[r2SCAN+U+rVV10] K2CoBr4 [No. 11]: effective mass of electrons = 32.00 mₑ
[r²SCAN] GaB2P2Sb [No. 156]: effective mass of electrons = 0.33 mₑ
[r²SCAN] I4BrCl [P1] (remark: doubtful): effective mass of electrons = 1.77 mₑ
[r²SCAN] K2RhO3 [No. 193]: effective mass of electrons = 13.00 mₑ
[r²SCAN] KRhPbH6 [No. 216]: effective mass of electrons = 0.52 mₑ
[r²SCAN] Al3O3(PO4) [No. 160]: effective mass of electrons = 0.44 mₑ
[r2SCAN+rVV10] Cs3LiMg2Br8 [P-3m1]: effective mass of electrons = 0.37 mₑ
[MS2] AgSc4AlSe8 [No. 111] (remark: doubtful): effective mass of electrons = 2.57 mₑ